compound  symmetry  case  functional  remark  result  experiment
Cu3Au-type TiIr$_3$  -  P = 10 GPa  HSE06  -  lowest zone-center optical phonon frequency (negative if imaginary) 142.5 1/cm  -
tetragonal Ta$_5$V  No. 123  +3% strain along [110], no Poisson relaxation  PET-OMat-S (machine-learned potential)  -  lowest zone-center optical phonon frequency (negative if imaginary) 43.58 1/cm  -
NiGeF6  R-3  -  MACE-MPA-0 (machine-learned potential)  -  lowest zone-center optical phonon frequency (negative if imaginary) 135.6 1/cm  -
hexagonal Zr$_3$Sn  No. 194  -  HSE06  -  lowest zone-center optical phonon frequency (negative if imaginary) 51.13 1/cm  -
GaIn4As3Sb2  R3m  -  r2SCAN  -  lowest zone-center optical phonon frequency (negative if imaginary) 28.33 1/cm  -
orthorhombic Ag$_2$HgSnS$_2$Se$_2$  No. 42  ε$_{biax}$ = +2.4% in the (001) plane  r2SCAN  -  lowest zone-center optical phonon frequency (negative if imaginary) 16.99 1/cm  -
orthorhombic PtAu$_5$  No. 65  -  HSE06  -  lowest zone-center optical phonon frequency (negative if imaginary) 67.47 1/cm  -
1T-tantalum disulphide  -  -  rVV10  -  lowest zone-center optical phonon frequency (negative if imaginary) 206.0 1/cm  -
trigonal Hg$_2$Cd$_4$SeTe$_5$  No. 156  -  PET-MAD-S 1.6 (machine-learned potential)  -  lowest zone-center optical phonon frequency (negative if imaginary) 14.61 1/cm  -
tetragonal Nb$_4$W  No. 87  ε$_{biax}$ = +0.75% in the (001) plane  MACE-MPA-0 (machine-learned potential)  -  lowest zone-center optical phonon frequency (negative if imaginary) 129.8 1/cm  -
α′-digallium trisulfide  No. 9  -  PBEsol  -  lowest zone-center optical phonon frequency (negative if imaginary) 67.86 1/cm; one-third of the trace of the high-frequency dielectric tensor 6.292; long-wavelength index of refraction (isotropic average) 2.508  Ga2S3 (γ, F-43m): electronic permittivity 5.8 (298 K, infrared reflectivity)
NbTe2  R3m  -  HSE06+D3(BJ)  -  lowest zone-center optical phonon frequency (negative if imaginary) 111.7 1/cm  -
triclinic In$_2$AlGaB$_2$N$_6$  No. 1  P = 4.5 GPa  r2SCAN  -  lowest zone-center optical phonon frequency (negative if imaginary) 117.6 1/cm; one-third of the trace of the high-frequency dielectric tensor 5.367; long-wavelength index of refraction (isotropic average) 2.317  -
fergusonite LuNbO4  C2/c  +1.6% uniaxial strain along [100]  PBEsol  -  lowest zone-center optical phonon frequency (negative if imaginary) 109.6 1/cm; one-third of the trace of the high-frequency dielectric tensor 5.054; long-wavelength index of refraction (isotropic average) 2.248  -
trigonal Ca$_2$CdP$_2$  No. 156  -  PET-OMat-S (machine-learned potential)  -  lowest zone-center optical phonon frequency (negative if imaginary) 108.5 1/cm; Tr(κ$_L$)/3 at room temperature 1.741 W/(m K); κ$_L$ perpendicular to c at room temperature 1.784 W/(m K); c-axis component of the lattice thermal conductivity tensor at room temperature 1.654 W/(m K); directionally averaged lattice thermal conductivity at room temperature without isotope scattering 1.752 W/(m K)  -
3R-molybdenum(IV) selenide  -  -0.75% strain applied along the [11$\bar{2}$0] axis  PET-OMAD-S+D3(BJ) (machine-learned potential)  -  lowest zone-center optical phonon frequency (negative if imaginary) 169.0 1/cm  -
Al5P2As2Bi  R3m  -  PBEsol  -  lowest zone-center optical phonon frequency (negative if imaginary) 32.84 1/cm  -
tetragonal yttrium(III) phosphate  No. 141  -  PBEsol  -  lowest zone-center optical phonon frequency (negative if imaginary) -707.0 1/cm  -
rhombohedral ordered Hg$_{0.5}$Mg$_{0.5}$Te  No. 160  -  vdW-DF  -  lowest zone-center optical phonon frequency (negative if imaginary) 24.71 1/cm  -
full-Heusler VRu$_2$Si  -  P = 5 GPa  LDA  not the ground state  lowest zone-center optical phonon frequency (negative if imaginary) 236.9 1/cm  -
InPO4  Cmmm  +3.6% shear strain between [010] and [100]  PBEsol  doubtful: two programs disagree under PBEsol  lowest zone-center optical phonon frequency (negative if imaginary) -52.64 1/cm  -
Ruddlesden-Popper distrontium titanate  No. 139  -  rigid-ion Morse (force field)  -  lowest zone-center optical phonon frequency (negative if imaginary) 108.3 1/cm  -
CsZn4P3  P4/mmm  -  PBEsol  -  lowest zone-center optical phonon frequency (negative if imaginary) 49.35 1/cm  -
Zn2SiO4-III  Pnma  +1.5% shear strain between [001] and [010]  r2SCAN  -  lowest zone-center optical phonon frequency (negative if imaginary) 67.94 1/cm  -